crystal; space group; system; method; remark; result; experiment
Na4Cr3UO14; P-1, triclinic; -; r²SCAN + SOC; -; electronic band gap at the r2SCAN+SOC level 2.26 eV; -
Sc5CoAl4; P4/mmm, tetragonal; -; DFT (r2SCAN); -; "volume-normalized absorption cross section of a small nanosphere in water (400–700 nm) 13 μm²/μm³; volume-normalized absorption cross section of a small nanosphere in water (700–1350 nm) 3.9 μm²/μm³"; -
K2CaCu2Br6; C2/m, monoclinic; -; r²SCAN+rVV10; -; E_form -1.42 eV per atom; -
Na2LiAs2; C2/m; -; DFT (r2SCAN); -; ρλ product along the least favorable axis 50.7 ×10⁻¹⁶ Ω m²; -
Hf3Zr2Al; Cmmm, orthorhombic; -; DFT (r2SCAN); -; ρλ product along the least favorable axis 18.8 ×10⁻¹⁶ Ω m²; -
Mg2TaN3; C2/c, monoclinic; -; DFT (r2SCAN); -; "electron effective mass in a direction tilted 29 degrees from the c axis 0.36 mₑ; effective electron mass at 29° to the a* axis 0.99 mₑ; electron effective mass along b 1.1 mₑ"; -
kyanite (Al2SiO5); -; -1.6% uniaxial strain along [100]; PBE0@PBE; -; calculated lowest direct band-gap energy E_dir 8.695 eV; unstrained Al2SiO5 (kyanite, P-1): band gap = 9.4 eV (300 K, normal-incidence specular reflectance)
Ba2U3S9; C2/c; -; r²SCAN+rVV10; -; magnetic moment 0.00 μ_B/atom; -
beta-gallium monosulfide; P63/mmc, hexagonal; oxygen-on-sulfur substitution (O_S), in the growth that favours it most; r²SCAN+rVV10 with HSE06 band edges; -; defect formation energy with EF halfway between the VBM and CBM 0.70 eV; -
Ba3TlBr; P21/m, monoclinic; -; r²SCAN+rVV10; without LO-TO splitting; highest-frequency Γ mode without LO–TO splitting 104 cm-1; -
V4W2Al3; P-1; -; DFT (r2SCAN); -; "elastic constant C44 107 GPa; elastic constant C55 87.2 GPa; elastic constant C66 69.9 GPa; elastic constant C14 -2.1 GPa; elastic constant C15 -9.3 GPa; elastic constant C16 3.3 GPa"; -
BaLaFeMoO6; P21/m; -; r²SCAN+U; -; bulk modulus 168 GPa; -
Ca5Cu2Rh2O12; P1, triclinic; -; hybrid DFT (HSE06); -; calculated bandgap energy 1.27 eV; -
CuBSe2; Pna21, orthorhombic; promethium-on-copper substitution (Pm_Cu); r²SCAN with HSE06 band edges; 4f levels left out; "(+2/+1) thermodynamic transition level above the valence band edge 1.17 eV; (+2/+1) thermodynamic transition level below the conduction band edge 1.44 eV; (+1/0) thermodynamic transition level above the valence band edge 1.49 eV; donor ionization energy (+1/0) 1.11 eV"; -
C14H18Cu2N2O14; P-1; (1-10) surface, ending in O (out of CO) over H (out of 3 H), half a plane of H, half a plane of O, half a plane of C, half a plane of O, half a plane of H, 2 H (out of 3 H), CO, C (out of CO) and C2H2; r²SCAN+rVV10; -; Δz of surface O (positive away from the slab center) 0.06 Å; -
YIn(BO3)2; R-3, rhombohedral; at 300 K; DFT (r2SCAN); -; "lattice heat conductivity 10 W/(m K); monoisotopic lattice thermal conductivity 11 W/(m K); lattice contribution to the thermal conductivity with 100 nm grains 6.7 W/(m K); thermal diffusivity of the lattice 4.4 mm²/s; ρc_v 2.39 MJ/(m³ K); mode-heat-capacity-weighted average anharmonic linewidth as a percentage of frequency 1.5"; -